Q: What does r2SCAN with HSE06 band edges give for a H interstitial defect (H_i) in trigonal CHf2N4 (space group P-3m1) (in the growth that favours it most)?
A: The formation energy (charge +1, Fermi level at VBM) is -0.44 eV and the formation energy (charge -1, Fermi level at VBM) is 3.81 eV.

Task: estimate the DFT (r2SCAN) result for the (101) surface of BaNiSn2Ge (space group I4mm) (ending in Sn over Ge).
Answer: vacuum work function 4.55 eV

Q: What does hybrid DFT (HSE06) give for MoCoGaC (space group P-6m2)?
A: The lowest Γ-point phonon frequency excluding acoustic modes (imaginary reported as negative) is 86.23 cm-1.

Q: What does r2SCAN+rVV10 with HSE06 band edges give for LiI(100) (Fm-3m) on top of ScNiSb(100) (F-43m)?
A: The valence band offset ΔEv (positive if lower in ScNiSb) is -3.25 eV and the conduction band offset ΔEc (positive if lower in ScNiSb) is 1.35 eV.

Task: estimate the r2SCAN+U result for cubic Cu3LaMn4O12 (space group Im-3).
Answer: calculated insulating-spin bandgap 2.35 eV

Q: What does DFT-PBEsol give for SnGe3C2 (space group P3m1) (-0.8% biaxial strain in the (0001) plane)?
A: The average DOS within approximately ±0.2 eV of the Fermi level is 0.178 states/eV per atom, the E_strained − E_unstrained is 1.468 meV atom⁻¹ and the mean in-plane stress σ∥ (positive = tensile) is -1.667 GPa.

Q: What does HSE06 with spin–orbit coupling give for p-type transport in monoclinic Nb2O7Sr2 (space group C2/m)?
A: The S (300 K, doping 1e+18 cm⁻³) is 614 μV/K, the S (300 K, doping 1e+19 cm⁻³) is 417 μV/K, the S (300 K, doping 1e+20 cm⁻³) is 229 μV/K and the S (300 K, doping 1e+21 cm⁻³) is 99 μV/K.

Q: What does PBEsol+DMFT give for hexagonal InPd3Sn2 (space group P-6m2)?
A: The largest local d moment surviving at long times in the paramagnet is 0.022 μ_B, the largest instantaneous d-shell moment m_inst is 0.685 μ_B and the quasiparticle mass renormalization is 1.012.

Task: estimate the r2SCAN+rVV10 result for monoclinic AgSbTe (space group C2/m).
Answer: bulk modulus K 35 GPa

Task: estimate the DFT (r2SCAN) result for orthorhombic Mo5Ta6Ti (space group Cmmm).
Answer: average volume per atom 16.8 Å3/atom

Q: What does DFT-PBEsol give for In2GaAl3As6 (space group P31m)?
A: The calculated smallest direct gap is 0.718 eV.

Q: What does DFT (r2SCAN) give for B32 GaLi?
A: The bulk modulus K is 51 GPa.

Task: estimate the r2SCAN+rVV10 result for TlAgTe(001) (Pnma) with a ZnGeO3(0001) (R-3) overlayer.
Answer: ideal work of separation (W_sep) 0.751 J m⁻², shortest nearest-neighbor distance across the interface 2.58 Å and interface dipole 0.469 eV

Q: What does DFT (r2SCAN) give for Fe5Ge2 (space group C2/m)?
A: The on-site magnetic moment m_Ge is -0.07 μ_B.

Task: estimate the DFT (r2SCAN) result for orthorhombic MnMo3 (space group Cmmm).
Answer: max. atomic-sphere spin moment ms 3.32 μ_B

Q: What does DFT (r2SCAN) give for a neutral vacancy on the Te sublattice (V_Te) in tetragonal Cl4Cs2I2Te (space group I4/m) (36-atom cell, from the pure elements)?
A: The E_f is 3.75 eV.

Q: What does DFT (r2SCAN) give for zinc-blende AlP (space group F-43m) (-1% uniaxial strain along [110])?
A: The lowest Γ-point phonon frequency excluding acoustic modes (imaginary reported as negative) is 440.8 cm-1, the isotropic average of the lattice thermal conductivity tensor at 300 K is 109.8 W m⁻¹ K⁻¹ and the mean κ_lat of the monoisotopic crystal at T = 300 K is 109.8 W m⁻¹ K⁻¹.
Experimentally, unstrained AlP (zincblende, F-43m) has a thermal conductivity of 0.9 W/(cm K).

Task: estimate the DFT (r2SCAN) result for orthorhombic FGeO4P (space group Pnma).
Answer: me* (DOS) 0.52 mₑ, conduction-band effective DOS at 300 K 9.3e+18 cm^-3, energy distance from the lowest conduction band to the next 1.32 eV, effective hole mass 3.9 mₑ, effective hole mass for density of states calculations 6.3 mₑ and NV (300 K) 4e+20 cm^-3

Q: What does DFT (r2SCAN) give for hexagonal Y2O2S (space group P-3m1) (at 300 K)?
A: The lattice thermal conductivity along the a axis within a single 100 nm grain is 11 W m⁻¹ K⁻¹, the intragranular κ_lat along the b axis (grain size 100 nm) is 11 W m⁻¹ K⁻¹ and the phonon thermal conductivity in the c direction inside one 100 nm grain is 5.8 W m⁻¹ K⁻¹.

Q: What does r2SCAN, for the best-conducting or the mean polarisation give for rhombohedral Ir3Te8 (space group R-3)?
A: The energy of the lowest-lying plasmon mode for the most conducting or the mean polarization is 0.59 eV.

Q: What does r2SCAN+rVV10 give for AgPb4O4Cl (space group P4/n)?
A: The first moment of the normalized silver partial phonon density of states is 87 cm-1, the first moment of the normalized lead partial phonon density of states is 90 cm-1, the first moment of the normalized oxygen partial phonon density of states is 352 cm-1 and the first moment of the normalized chlorine partial phonon density of states is 135 cm-1.

Q: What does DFT (r2SCAN) give for trigonal GaMgN5Sc2Ti (space group P3m1)?
A: The bulk modulus K is 187 GPa.

Task: estimate the DFT-PBEsol result for tetragonal Co4GaHf3 (space group P4/mmm).
Answer: D_calc 12.32 g/cc, avg. NN distance rNN 2.621 Å, unit-cell edge length a 5.983 Å, cell parameter along the c axis 3.166 Å and mean bond length between the Hf site and its 8 nearest neighbours 2.657 Å

Task: estimate the DFT (r2SCAN) result for monoclinic C3Nb2Sc4Sn3 (space group C2/c).
Answer: Sn 5p orbital occupancy per atom 2.8, mean energy of the filled tin 5p states measured from the Fermi level -2.91 eV, C 2p orbital occupancy per atom 3.3 and mean energy of the filled carbon 2p states measured from the Fermi level -3.18 eV

Task: estimate the DFT (LDA) result for orthorhombic AlGa2In2Sb5 (space group C222) (remark: doubtful: it includes the strain energy of another functional's geometry).
Answer: energy relative to the I-4m2 ordering -0.130 meV atom⁻¹

Task: estimate the HSE06 with spin–orbit coupling result for conduction-band electrons in monoclinic CaO6V2 (space group C2/m).
Answer: S (900 K, doping 1e+18 cm⁻³) -862 μV/K, S (900 K, doping 1e+19 cm⁻³) -664 μV/K, S (900 K, doping 1e+20 cm⁻³) -465 μV/K and S (900 K, doping 1e+21 cm⁻³) -266 μV/K

Task: estimate the HSE06 with spin–orbit coupling result for conduction-band electrons in orthorhombic BaO7Si2Zn2 (space group Cmcm).
Answer: S (600 K, doping 1e+18 cm⁻³) -473 μV/K, S (600 K, doping 1e+19 cm⁻³) -278 μV/K and S (600 K, doping 1e+20 cm⁻³) -109 μV/K

Task: estimate the DFT-PBEsol result for Ti-site Pb (Pb_Ti) (site 3 of 3) in rhombohedral Hf2N7Ti5 (space group R-3m) (6.67% Pb).
Answer: average DOS within approximately ±0.4 eV of the Fermi level 0.383 states/eV per atom

Task: estimate the DFT (r2SCAN) result for orthorhombic Ba3Ge2In2 (space group Immm).
Answer: reflectance at a wavelength of 450 nm 46 %, reflectance at a wavelength of 550 nm 44 %, reflectance at a wavelength of 633 nm 43 % and reflectance at a wavelength of 650 nm 44 %

Q: What does DFT (r2SCAN) give for the (102) face of tetragonal CuFe3Pd4 (space group P4/mmm)?
A: The specific surface energy is 1.85 J m⁻².

Task: estimate the r2SCAN+rVV10 result for AgInSe2(103) (I-42d) on top of CuInTe2(103) (I-42d) (remark: not checked against measurements).
Answer: valence band offset ΔEv (positive if lower in CuInTe2) -0.71 eV and conduction band offset ΔEc (positive if lower in CuInTe2) -0.65 eV

Q: What does DFT (r2SCAN) give for LaAl6 (space group P4/nbm)?
A: The average La Bader charge is 1.20 e and the average Al Bader charge is -0.20 e.